Computed values

Task: estimate the DFT (PBEsol) result for ScGaN2 (P3m1).
Answer: unit cell volume (4 atoms) 51.78 Å³